DFT results

a constant relaxation time in r²SCAN with spin-orbit coupling run on AlSnTe (R-3m), temperature: 600 finished: intrinsic (undoped) thermoelectric power at 600 K = -63 μV K⁻¹